| Crystal | Symmetry | Method | Shear modulus (Hill average) [GPa] | Young's modulus (Hill average) [GPa] | Elastic constant C11 [GPa] | Elastic constant C12 [GPa] | Elastic constant C13 [GPa] | Elastic constant C33 [GPa] |
|---|---|---|---|---|---|---|---|---|
| Zn₂Cd₅S₆Se | R3m | Stillinger-Weber (force field) | 39.97 | 100.4 | 125.6 | 40.60 | 38.22 | 129.8 |